Computed values

Task: estimate the optPBE-vdW result for Ba3Hf3Sb5P [Cm].
Answer: cell volume V 752.0 Å³ and number of atoms in the cell 24

Q: What does PET-OMat-S+D3(BJ) (machine-learned potential) give for C4H10Te [P1]?
A: The cell volume V is 293.6 Å³ and the number of atoms in the cell is 30.